{"compound": "Te₄S", "space_group": "P3₂21, no. 154", "method": "r2SCAN+rVV10", "cell volume [Å³]": 480.0, "number of atoms in the cell": 15}
{"compound": "Al₅P₄Bi", "space_group": "I4̄, no. 82", "method": "TPSS", "volume of the unit cell [Å³]": 450.6, "number of formula units Z": 2}
{"compound": "Bi2Se2Te", "space_group": "Cm", "method": "vdW-DF3-opt1", "unit cell volume (10 atoms) [Å³]": 301.1, "volume per atom [Å³]": 30.11}
{"compound": "trigonal magnesium bismuthide", "method": "GGA-PBE", "unit cell volume (5 atoms) [Å³]": 142.6}
{"compound": "Hf₅Pd₁₄", "space_group": "P4/m, no. 83", "method": "r²SCAN", "cell volume [Å³]": 310.5, "number of formula units Z": 1}
{"compound": "CsCl-type titanium aluminide", "method": "SevenNet-0 (machine-learned potential)", "unit cell volume (2 atoms) [Å³]": 32.42, "volume per atom [Å³]": 16.21}
{"compound": "Sc3Al2InN6", "space_group": "C2/m", "method": "MACE-MPA-0 (machine-learned potential)", "unit cell volume (Z = 2) [Å³]": 261.6}
{"compound": "HfZrN₂", "space_group": "Pmmn, no. 59", "method": "PET-MAD-S 1.6 (machine-learned potential)", "volume of the unit cell [Å³]": 94.28, "number of formula units Z": 2}
{"compound": "W₂Mo₂Ge₃Si₅", "space_group": "P4mm, no. 99", "method": "r²SCAN", "volume of the unit cell [Å³]": 168.0, "number of atoms in the cell": 12}
{"compound": "Sc₂Sn₃N₄", "space_group": "P3̄m1, no. 164", "method": "r2SCAN+rVV10", "cell volume [Å³]": 140.9, "number of atoms in the cell": 9, "volume per atom [Å³]": 15.66}
{"compound": "TbH3", "space_group": "Pm-3n", "method": "r²SCAN", "unit-cell volume (Z = 2) [Å³]": 70.80}
{"compound": "MnNiPdO6", "space_group": "P312", "method": "SCAN+rVV10", "unit-cell volume (9 atoms) [Å³]": 93.58}
{"compound": "HfTi2Si6", "space_group": "C222", "method": "MS1", "unit cell volume [Å³]": 265.7, "number of atoms in the cell": 18}
{"compound": "CaHg3Br8", "space_group": "R-3m", "method": "r2SCAN+rVV10", "unit-cell volume (hexagonal axes) [Å³]": 1084, "number of atoms in the cell": 36}
{"compound": "magnesium selenide", "space_group": "P6₃/mmc, no. 194", "method": "rev-vdW-DF2", "cell volume V (Z = 2) [Å³]": 99.28}
{"compound": "Ba2GaSi3", "space_group": "P6/mmm", "method": "r²SCAN", "unit cell volume [Å³]": 309.7, "number of atoms in the cell": 12}
{"compound": "Ba₂SrUO₆", "space_group": "R3̄, no. 148", "method": "PBEsol+U+D4", "unit cell volume (hexagonal axes) [Å³]": 506.3, "number of formula units Z": 3, "volume per atom [Å³]": 16.88}
{"compound": "BaMgCd", "space_group": "P6̄m2, no. 187", "method": "BLYP", "remark": "doubtful: it relaxed to a cell whose proportions differ from the given one's by over 8%", "unit cell volume (3 atoms) [Å³]": 109.1}
{"compound": "PZT 50/50", "space_group": "R3m, no. 160", "method": "RPBE", "volume of the conventional unit cell (hexagonal axes, 30 atoms) [Å³]": 427.6}
{"compound": "PdCrO₄", "space_group": "Imma, no. 74", "method": "r²SCAN", "unit cell volume [Å³]": 292.8, "number of atoms in the cell": 24}
{"compound": "KF₂H", "space_group": "P6₃/mmc, no. 194", "method": "TM", "cell volume [Å³]": 134.3, "number of atoms in the cell": 8, "volume per atom [Å³]": 16.79}
{"compound": "V₂Pt", "space_group": "Fmmm, no. 69", "method": "r²SCAN", "volume of the unit cell (Z = 4) [Å³]": 167.4, "volume per atom [Å³]": 13.95}
{"compound": "LiLaSb", "space_group": "P4/nmm", "method": "optB88-vdW", "cell volume V (6 atoms) [Å³]": 155.6, "volume per atom [Å³]": 25.93}
{"compound": "calcium selenite", "space_group": "P2₁, no. 4", "method": "r²SCAN", "volume of the conventional unit cell [Å³]": 503.1, "number of formula units Z": 6}
{"compound": "Ta₄SnC₂Te", "space_group": "P6̄m2, no. 187", "method": "r²SCAN", "cell volume [Å³]": 128.8, "number of formula units Z": 1}
{"compound": "SrGaTaO₅", "space_group": "C2/c, no. 15", "method": "SevenNet-l3i5 (machine-learned potential)", "conventional cell volume [Å³]": 452.3, "number of formula units Z": 4}
{"compound": "La2MnCuSi4", "space_group": "Amm2", "method": "r²SCAN", "unit cell volume (Z = 2) [Å³]": 308.1, "volume per atom [Å³]": 19.26}
{"compound": "ilmenite-type MgGeO3", "space_group": "R-3", "method": "BLYP", "volume of the unit cell (hexagonal axes) [Å³]": 318.4, "number of formula units Z": 6}
{"compound": "Rb₄CuAuAs₂", "space_group": "C2/m, no. 12", "method": "r2SCAN+rVV10", "unit-cell volume (Z = 2) [Å³]": 492.8}
{"compound": "Ag4SbSe5", "space_group": "I4/m", "method": "r²SCAN", "unit cell volume [Å³]": 434.6, "number of formula units Z": 2}
{"compound": "Au₅Al", "space_group": "P4/mmm, no. 123", "method": "GGA-PBEsol", "conventional cell volume [Å³]": 99.86, "number of formula units Z": 1, "volume per atom [Å³]": 16.64}
{"compound": "ScInO₃", "space_group": "R3̄, no. 148", "method": "r²SCAN", "volume of the conventional unit cell (hexagonal axes, Z = 6) [Å³]": 366.3}